Formula; Symmetry; Method; Result
Na2AgPdF6; #1; HSE06 hybrid DFT; "max. abs. magnetic moment per Pd atom (within atomic spheres) 0.63 μ_B; max. abs. magnetic moment per F atom (within atomic spheres) 0.11 μ_B"
CuMg30NiO32; #123; HSE06 hybrid DFT; "max. abs. magnetic moment per Ni atom (within atomic spheres) 1.68 μ_B; max. abs. magnetic moment per Cu atom (within atomic spheres) 0.77 μ_B"
YMo16O44; #1; HSE06 hybrid DFT; "max. abs. magnetic moment per Mo atom (within atomic spheres) 1.22 μ_B; max. abs. magnetic moment per O atom (within atomic spheres) 0.14 μ_B"
FrSeF6; R-3m; HSE06 hybrid DFT; "max. abs. magnetic moment per Se atom (within atomic spheres) 0.16 μ_B; max. abs. magnetic moment per F atom (within atomic spheres) 0.13 μ_B"